Calculated properties

ZnAl₂Se₄ (I4̄, tetragonal), at T = 600 K by DFT (r2SCAN) -> frequency at 50% cumulative lattice thermal conductivity for 100 nm grains 52 cm^-1, frequency at 90% cumulative lattice thermal conductivity for 100 nm grains 104 cm^-1
SrPtWO₆ (P312, trigonal), at T = 300 K by DFT (r2SCAN) -> frequency at 50% cumulative lattice thermal conductivity for 100 nm grains 63 cm^-1, frequency at 90% cumulative lattice thermal conductivity for 100 nm grains 168 cm^-1
monoclinic LaSc₃(BO₃)₄ (C2/c, monoclinic), at T = 300 K by DFT (r2SCAN) -> frequency at 50% cumulative lattice thermal conductivity for 100 nm grains 103 cm^-1, frequency at 90% cumulative lattice thermal conductivity for 100 nm grains 291 cm^-1
SrGaGeH (P3m1, trigonal), at T = 600 K by DFT (r2SCAN) -> frequency at 50% cumulative lattice thermal conductivity for 100 nm grains 78 cm^-1, frequency at 90% cumulative lattice thermal conductivity for 100 nm grains 137 cm^-1
FeSn(PO₄)₂ (P2₁/m, monoclinic), at T = 300 K by r²SCAN+U -> frequency at 50% cumulative lattice thermal conductivity for 100 nm grains 70 cm^-1, frequency at 90% cumulative lattice thermal conductivity for 100 nm grains 165 cm^-1
Ba₃NiSn₂O₉ (P3̄m1, trigonal), at T = 600 K by r²SCAN+U -> frequency at 50% cumulative lattice thermal conductivity for 100 nm grains 70 cm^-1, frequency at 90% cumulative lattice thermal conductivity for 100 nm grains 283 cm^-1
TiF₄ (C2/c, monoclinic), at T = 300 K by r²SCAN+rVV10 -> frequency at 50% cumulative lattice thermal conductivity for 100 nm grains 58 cm^-1, frequency at 90% cumulative lattice thermal conductivity for 100 nm grains 372 cm^-1
Al(SeO₄)F (C2/c, monoclinic), at T = 600 K by DFT (r2SCAN) -> frequency at 50% cumulative lattice thermal conductivity for 100 nm grains 107 cm^-1, frequency at 90% cumulative lattice thermal conductivity for 100 nm grains 403 cm^-1
ScOI (C2/m, monoclinic), at T = 600 K by r²SCAN+rVV10 -> frequency at 50% cumulative lattice thermal conductivity for 100 nm grains 74 cm^-1, frequency at 90% cumulative lattice thermal conductivity for 100 nm grains 475 cm^-1
FeOCl (Pmmn), at 600 K by r²SCAN+U+rVV10 -> frequency at 50% cumulative lattice thermal conductivity for 100 nm grains 86 cm^-1, frequency at 90% cumulative lattice thermal conductivity for 100 nm grains 349 cm^-1
K₂MgRuH₆ (P3̄m1, trigonal), at T = 300 K by DFT (r2SCAN) -> frequency at 50% cumulative lattice thermal conductivity for 100 nm grains 79 cm^-1, frequency at 90% cumulative lattice thermal conductivity for 100 nm grains 196 cm^-1
AgCd₂InS₄ (Cm, monoclinic), at T = 300 K by r²SCAN+rVV10 -> frequency at 50% cumulative lattice thermal conductivity for 100 nm grains 49 cm^-1, frequency at 90% cumulative lattice thermal conductivity for 100 nm grains 118 cm^-1
LiSr2Fe2N3 (C2/c), at 600 K by DFT (r2SCAN) -> frequency at 50% cumulative lattice thermal conductivity for 100 nm grains 74 cm^-1, frequency at 90% cumulative lattice thermal conductivity for 100 nm grains 175 cm^-1
LiInW₂O₈ (C2/c, monoclinic), at T = 300 K by DFT (r2SCAN) -> frequency at 50% cumulative lattice thermal conductivity for 100 nm grains 65 cm^-1, frequency at 90% cumulative lattice thermal conductivity for 100 nm grains 310 cm^-1
SrAs₂O₆ (P6₃/mcm, hexagonal), at T = 300 K by DFT (r2SCAN) -> frequency at 50% cumulative lattice thermal conductivity for 100 nm grains 111 cm^-1, frequency at 90% cumulative lattice thermal conductivity for 100 nm grains 362 cm^-1
Ti₂Ni₂SnSb (I4̄2d, tetragonal), at T = 300 K by DFT (r2SCAN) -> frequency at 50% cumulative lattice thermal conductivity for 100 nm grains 83 cm^-1, frequency at 90% cumulative lattice thermal conductivity for 100 nm grains 197 cm^-1
YAlTe₂ (Pm, monoclinic), at T = 300 K by r²SCAN+rVV10 -> frequency at 50% cumulative lattice thermal conductivity for 100 nm grains 67 cm^-1, frequency at 90% cumulative lattice thermal conductivity for 100 nm grains 121 cm^-1
Ag₂HgGeTe₄ (I4̄, tetragonal), at T = 300 K by r²SCAN+rVV10 -> frequency at 50% cumulative lattice thermal conductivity for 100 nm grains 31 cm^-1, frequency at 90% cumulative lattice thermal conductivity for 100 nm grains 81 cm^-1
La₂OSe₂ (P2₁/c, monoclinic), at T = 600 K by DFT (r2SCAN) -> frequency at 50% cumulative lattice thermal conductivity for 100 nm grains 44 cm^-1, frequency at 90% cumulative lattice thermal conductivity for 100 nm grains 124 cm^-1
AuAl₅Te₈ (P4̄2m, tetragonal), at T = 300 K by r²SCAN+rVV10 -> frequency at 50% cumulative lattice thermal conductivity for 100 nm grains 59 cm^-1, frequency at 90% cumulative lattice thermal conductivity for 100 nm grains 277 cm^-1
Sr₂OTe (P4/nmm, tetragonal), at T = 300 K by r²SCAN+rVV10 -> frequency at 50% cumulative lattice thermal conductivity for 100 nm grains 68 cm^-1, frequency at 90% cumulative lattice thermal conductivity for 100 nm grains 162 cm^-1
CoCr(BO3)2 (R-3), at 600 K by r²SCAN+U -> frequency at 50% cumulative lattice thermal conductivity for 100 nm grains 172 cm^-1, frequency at 90% cumulative lattice thermal conductivity for 100 nm grains 332 cm^-1
Zn2Ga2O5 (R3m), at 600 K by DFT (r2SCAN) -> frequency at 50% cumulative lattice thermal conductivity for 100 nm grains 103 cm^-1, frequency at 90% cumulative lattice thermal conductivity for 100 nm grains 306 cm^-1
Mg₂ZnN₂ (C2/m, monoclinic), at T = 300 K by DFT (r2SCAN) -> frequency at 50% cumulative lattice thermal conductivity for 100 nm grains 93 cm^-1, frequency at 90% cumulative lattice thermal conductivity for 100 nm grains 376 cm^-1